First-principles data

ZnP2 (Pna21); DFT-r2SCAN; unit cell volume: 235.2 Å³; number of formula units Z: 4